First-principles data

largely disordered BaNi/HfO₂, with 7 O/nm² at the interface / r²SCAN (remark: a learned potential made the glass) / vacuum WF of the gate electrode with the dielectric removed 2.401 eV
crystalline Ta₃Tc/HfO₂, with 2 O/nm² at the interface / r²SCAN (remark: a learned potential made the glass) / vacuum WF of the gate electrode with the dielectric removed 4.854 eV / work of adhesion Wad for rigid separation 3.117 J m-2
Rh₃Ni/ZrO₂ / r²SCAN (remark: a learned potential made the glass) / vacuum WF of the gate electrode with the dielectric removed 4.70 eV / work of adhesion Wad for rigid separation 1.84 J m-2
crystalline Ti3YC4 on amorphous Al2O3 with 7 O/nm² between them / r²SCAN (remark: a learned potential made the glass) / vacuum WF of the gate electrode with the dielectric removed 4.337 eV
Sr/HfSiO₄ / r²SCAN (remark: a learned potential made the glass) / vacuum WF of the gate electrode with the dielectric removed 2.569 eV
crystalline Hf on amorphous HfSiO4 with 7 O/nm² between them / r²SCAN (remark: a learned potential made the glass) / vacuum WF of the gate electrode with the dielectric removed 3.848 eV / work of adhesion Wad for rigid separation 1.988 J m-2
HfLa on amorphous ZrO2 / r²SCAN (remark: a learned potential made the glass) / vacuum WF of the gate electrode with the dielectric removed 2.85 eV / work of adhesion Wad for rigid separation 3.51 J m-2
crystalline Nb₃WC₄/ZrO₂, with 7 O/nm² at the interface / r²SCAN (remark: a learned potential made the glass) / vacuum WF of the gate electrode with the dielectric removed 5.542 eV
W₃Mn/Al₂O₃ / r²SCAN (remark: a learned potential made the glass) / vacuum WF of the gate electrode with the dielectric removed 4.17 eV / work of adhesion Wad for rigid separation 2.53 J m-2
Ga3Ba on amorphous HfO2 / r²SCAN (remark: a learned potential made the glass) / vacuum WF of the gate electrode with the dielectric removed 2.31 eV / work of adhesion Wad for rigid separation 1.63 J m-2